DFT results

r²SCAN+DMFT at 600 K with J = 1.1 eV and a fixed double counting, paramagnetic, with an assumed rate for phonons gives Mn3Pd5 (Cmmm) (j: 1.1, double counting: fixed, bands: r2scan, kelvin: 600) a DMFT-calculated dc resistivity in the PM phase at 600 K of 62 micro-ohm cm and a S(600 K) from paramagnetic DMFT of 17.9 μV K⁻¹.